DFT results

At the LDA level, IrPtCuAl$_6$ (space group P4mm) (remark: doubtful: it includes the strain energy of another functional's geometry) shows a ΔE$_f$ of -0.43 eV atom⁻¹.
At the r²SCAN + SOC level, holes in Mg$_2$ZrSnO$_6$ (space group R3) (remark: The holes are so heavy that they may hop rather than move in bands, which the calculation assumes) shows a S at carrier concentration 1e+18 cm⁻³ and T = 600 K of 890 uV/K, a S at carrier concentration 1e+19 cm⁻³ and T = 600 K of 691 uV/K, a S at carrier concentration 1e+20 cm⁻³ and T = 600 K of 493 uV/K and a S at carrier concentration 1e+21 cm⁻³ and T = 600 K of 295 uV/K.